r2SCAN predicts that CsLiSn2 [Fd-3m] has a conventional cell volume of 2460 Å³ and a number of formula units Z of 16.